Computed values

Within PBEsol, BaSr₂SnO [P4/mmm] is found to have a mean linear thermal expansion coefficient at 300 K of 15.54 10⁻⁶/K, a mean Grüneisen parameter at 300 K of 1.526, a heat capacity at constant pressure at 300 K of 122.25 J/(mol K) and an entropy at 298.15 K of 210.05 J/(mol K).

Within PBEsol+DMFT, Ti₂Cu₃Ru [Cmmm] is found to have an electronic heat capacity coefficient γ of 15.798 mJ/(mol K²).

Within PBEsol, Sr₃AlO [Pm3̄m] is found to have a lowest optical phonon at the zone centre (negative if imaginary) of 81.43 cm⁻¹, a mean linear thermal expansion coefficient at 300 K of 16.17 10⁻⁶/K, a mean Grüneisen parameter at 300 K of 1.391, a heat capacity at constant pressure at 300 K of 123.90 J/(mol K) and an entropy at 298.15 K of 192.05 J/(mol K).

Within r2SCAN, Ca₂Ir₂GaSi [P4mm] is found to have an energy above hull of 22 meV/atom, a cohesive energy of 5.12 eV/atom, a states at Fermi level of 0.44 per eV per atom, an unenhanced Sommerfeld coefficient of 6.24 mJ/(mol K²), a density of 7.64 g/cm³ and a formation energy with spin-orbit coupling of -0.778 eV/atom.